r2SCAN meta-GGA run on La2PdSi3 (Imm2, #44) finished: energy above the convex hull = 46 meV per atom, crystal binding energy relative to isolated atoms = 5.27 eV atom⁻¹, density of states at the Fermi level = 0.38 per eV per atom, bare Sommerfeld coefficient = 5.40 mJ/(mol K²), crystallographic density D_x = 5.92 g cm⁻³
r2SCAN meta-GGA run on TiPd9Cu2 (P4/mmm, #123) finished: energy above the convex hull = 35 meV per atom, crystal binding energy relative to isolated atoms = 4.38 eV atom⁻¹, density of states at the Fermi level = 0.87 per eV per atom, bare Sommerfeld coefficient = 24.6 mJ/(mol K²), crystallographic density D_x = 10.9 g cm⁻³